| formula | theory | cell volume [Å³] | number of formula units Z |
|---|---|---|---|
| C15 Cr2Ta | PET-OMat-S (machine-learned potential) | 332.5 | 8 |